Mo1 Ru1 V2 (Fm3̄m, No. 225) / DFT-r2SCAN / reflectance (450 nm): 63 % / reflectance (550 nm): 63 % / reflectance (633 nm): 61 % / reflectance (650 nm): 60 %
TiSb (P213) / DFT-r2SCAN / reflectance (450 nm): 45 % / reflectance (550 nm): 46 % / reflectance (633 nm): 49 % / reflectance (650 nm): 49 %
Ir1 La4 Se2 Te1 (P2/m, No. 10) / r2SCAN+rVV10 / reflectance (450 nm): 34 % / reflectance (550 nm): 28 % / reflectance (633 nm): 22 % / reflectance (650 nm): 23 %
AgTeSe2 (I4/mmm) / DFT-r2SCAN / reflectance (450 nm): 81 % / reflectance (550 nm): 89 % / reflectance (633 nm): 91 % / reflectance (650 nm): 91 %
Rh5 Sc6 (Immm, No. 71) / DFT-r2SCAN / reflectance (450 nm): 35 % / reflectance (550 nm): 41 % / reflectance (633 nm): 51 % / reflectance (650 nm): 54 %
Au1 Sc6 Zn5 (Cmmm, No. 65) / DFT-r2SCAN / reflectance (450 nm): 44 % / reflectance (550 nm): 47 % / reflectance (633 nm): 48 % / reflectance (650 nm): 49 %
Au1 Ni2 Zn4 (I4/mmm, No. 139) / DFT-r2SCAN / reflectance (450 nm): 55 % / reflectance (550 nm): 55 % / reflectance (633 nm): 64 % / reflectance (650 nm): 66 %
Cu1 K1 S2 Te1 Zr1 (Cmcm, No. 63) / r2SCAN+rVV10 / reflectance (450 nm): 39 % / reflectance (550 nm): 31 % / reflectance (633 nm): 36 % / reflectance (650 nm): 36 %
EuCu3Mn4O12 (Im-3) / r2SCAN+U / reflectance (450 nm): 30 % / reflectance (550 nm): 24 % / reflectance (633 nm): 24 % / reflectance (650 nm): 24 %
Cu2 Ge4 Nb1 Ti1 (P4mm, No. 99) / DFT-r2SCAN / reflectance (450 nm): 53 % / reflectance (550 nm): 55 % / reflectance (633 nm): 57 % / reflectance (650 nm): 58 %
Al3 Pt1 Sn2 Y3 (P6̄2m, No. 189) / DFT-r2SCAN / reflectance (450 nm): 47 % / reflectance (550 nm): 50 % / reflectance (633 nm): 51 % / reflectance (650 nm): 51 %
BaZn2Ge2 (I4/mmm) / DFT-r2SCAN / reflectance (450 nm): 55 % / reflectance (550 nm): 51 % / reflectance (633 nm): 53 % / reflectance (650 nm): 53 %
Cu1 O6 Rh1 Sr2 (I4/m, No. 87) / DFT-r2SCAN / reflectance (450 nm): 14 % / reflectance (550 nm): 39 % / reflectance (633 nm): 44 % / reflectance (650 nm): 44 %
SmRhSn (P-62m) / DFT-r2SCAN / reflectance (450 nm): 47 % / reflectance (550 nm): 52 % / reflectance (633 nm): 49 % / reflectance (650 nm): 48 %
As2 Cs2 Pb1 S6 (P3̄m1, No. 164) / r2SCAN+rVV10 / reflectance (450 nm): 18 % / reflectance (550 nm): 16 % / reflectance (633 nm): 23 % / reflectance (650 nm): 24 %
Al1 Ho2 Ni2 (Immm, No. 71) / DFT-r2SCAN / reflectance (450 nm): 52 % / reflectance (550 nm): 55 % / reflectance (633 nm): 56 % / reflectance (650 nm): 56 %